{"formula": "tetragonal Co9Fe2Mn", "sg": "P4/mmm, no. 123", "xc": "PBE", "cell volume V [Å³]": 133.9, "number of formula units Z": 1}
{"formula": "tetragonal AuCl10Cs4Sb", "sg": "I4/mmm, no. 139", "xc": "r2SCAN+rVV10", "volume of the conventional unit cell [Å³]": 1113, "number of formula units Z": 2}